Task: estimate the PBEsol result for TaNb$_{5}$Mo$_{6}$ (space group Immm, No. 71) (+1.5% equibiaxial strain in (100)).
Answer: electronic density of states near the Fermi level (within about 0.4 eV) 0.694 states/eV per atom, energy relative to the unstrained structure 6.923 meV per atom and ⟨σ$_{∥}$⟩ (tension positive) 4.874 GPa

Q: What does r2SCAN give for LaY$_{3}$Fe$_{4}$C$_{4}$ (space group I4mm, No. 107)?
A: The electronic density of states near the Fermi level (within about 0.4 eV) is 0.815 states/eV per atom, the G$_{VRH}$ is 50.96 GPa, the E$_{VRH}$ is 130.0 GPa, the single-crystal elastic constant C11 is 226.1 GPa, the single-crystal elastic constant C12 is 18.40 GPa and the single-crystal elastic constant C13 is 68.66 GPa.

Q: What does HSE12s give for MgSc$_{5}$Ni$_{3}$Au$_{3}$ (space group Imm2, No. 44) (cell parameters taken from MgSc$_{5}$Cu$_{3}$Ni$_{3}$)?
A: The electronic density of states near the Fermi level (within about 0.4 eV) is 0.467 states/eV per atom.

Task: estimate the HSE06 result for Cd substituting for Sn (Cd$_\text{Sn}$) (10-fold site) in Pt$_{2}$Sn$_{3}$ (space group P6$_{3}$/mmc, No. 194) (16.7% Cd doping).
Answer: electronic density of states near the Fermi level (within about 0.4 eV) 0.253 states/eV per atom

Task: estimate the N12 result for a neutral Al vacancy defect (Vac$_\text{Al}$) (next to 8 Ru) in Ru$_{4}$Al$_{3}$B$_{2}$ (space group P4/mmm, No. 123) (cell size N$_{atoms}$ = 36).
Answer: electronic density of states near the Fermi level (within about 0.4 eV) 0.441 states/eV per atom

Q: What does PBEsol give for V$_{10}$NbW (space group C2/m, No. 12) (ordered variant in Immm)?
A: The electronic density of states near the Fermi level (within about 0.4 eV) is 1.480 states/eV per atom and the ΔE vs. C2/m order is -0.964 meV per atom.

Q: What does r2SCAN give for Hg substituting for Ga (Hg$_\text{Ga}$) (next to 3 Pd, 2 Pt and 6 Ti) in Ti$_{2}$PtPdGa$_{2}$ (space group P$\bar{6}$m2, No. 187) (12.5% Hg doping)?
A: The electronic density of states near the Fermi level (within about 0.4 eV) is 0.620 states/eV per atom.

Q: What does HSE06 give for a neutral Mg vacancy defect (Vac$_\text{Mg}$) in BaCaMg (space group I4mm, No. 107) (cell size N$_{atoms}$ = 27)?
A: The electronic density of states near the Fermi level (within about 0.4 eV) is 0.935 states/eV per atom.